Simulation summary

AgCd₂GaSe₄ [Cm] by r2SCAN+rVV10 → EFG V_zz (Ag) 4.41 ×10²¹ V/m², η_Q(Ag) 0.67, EFG V_zz (Ga) -5.55 ×10²¹ V/m², η_Q(Ga) 0.07, Ga quadrupolar coupling constant C_Q (absolute value) 23.0 MHz, highest Ga NQR frequency 11.5 MHz
SnSi4Ge2C [Cm], -4.5% biaxial strain in the (001) plane by HISS → mean in-plane stress (negative in compression) -6.840 GPa
Sc₅Ge₃C [P6₃/mcm] by r2SCAN meta-GGA → density of states at the Fermi energy 0.62 per eV per atom
RhIrZnGe [F4̄3m] by r2SCAN meta-GGA → Ir–Zn nearest-neighbor distance 2.61 Å, Rh–Ge nearest-neighbor distance 2.61 Å, Rh–Zn nearest-neighbor distance 2.61 Å
PdSO3 [P21/m] by r2SCAN + SOC (remark: The undoped crystal's own electrons and holes change the coefficient by 10 μV/K or more up to 10¹⁹ per cm³ at 900 K, and the second set's often at heavier doping and lower temperature too. Those values hang on the gap, and on giving electrons and holes the same relaxation time. r2SCAN usually makes a gap too narrow. HSE06 gives these bands a gap of 2.38 eV) → σ/τ (undoped, best-conducting axis, 600 K) 0.00082 ×10¹⁸ per Ω m s, σ/τ (undoped, best-conducting axis, 900 K) 0.045 ×10¹⁸ per Ω m s, undoped σ/τ along the second-best conducting axis at 600 K 0.00067 ×10¹⁸ per Ω m s, undoped σ/τ along the second-best conducting axis at 900 K 0.040 ×10¹⁸ per Ω m s, undoped σ/τ along the least conducting axis at 600 K 4.5e-05 ×10¹⁸ per Ω m s, undoped σ/τ along the least conducting axis at 900 K 0.0020 ×10¹⁸ per Ω m s
ErCd₂ [P6/mmm] by r2SCAN meta-GGA → interband part of Im ε(ω) at a photon energy of 0.5 eV 18, interband part of Im ε(ω) at a photon energy of 0.75 eV 15, interband part of Im ε(ω) at a photon energy of 1 eV 18, interband part of Im ε(ω) at a photon energy of 1.25 eV 20, interband part of Im ε(ω) at a photon energy of 1.5 eV 20, interband part of Im ε(ω) at a photon energy of 2 eV 11
BaNa₂HfSe₄ [I4̄2m] by DFT-LDA (remark: doubtful: it includes the strain energy of another functional's geometry) → formation enthalpy -1.48 eV atom⁻¹
SrBiAlS₄ [P2₁/m] by r2SCAN+rVV10 → electron effective mass along the b axis 0.46 m0, electron m* at 7° relative to the a–b plane normal 0.95 m0, effective electron mass at 7° to the a direction 2.6 m0
orthorhombic perovskite NaNiF₃, at 300 K by r2SCAN+U → ω at 50% κ_ph accumulation (100 nm grains) 78 1/cm, ω at 90% κ_ph accumulation (100 nm grains) 310 1/cm
Y2HfO5 [C2/c] by PBE0+SOC → calculated smallest direct gap 7.083 eV
KCr5S8 [C2/m] by r2SCAN meta-GGA → root mean square displacement (RMSD) of K along the crystallographic a axis at 298 K 0.314 Å, square root of the b-axis mean-square displacement of K at 298 K 0.139 Å, u_rms of K along c at 298 K 0.210 Å, root mean square displacement (RMSD) of Cr along the crystallographic a axis at 298 K 0.080 Å, square root of the b-axis mean-square displacement of Cr at 298 K 0.072 Å, u_rms of Cr along c at 298 K 0.079 Å
RbLuMgSe3 [Cmcm] by r2SCAN+rVV10 → calculated VBM–CBM gap 2.84 eV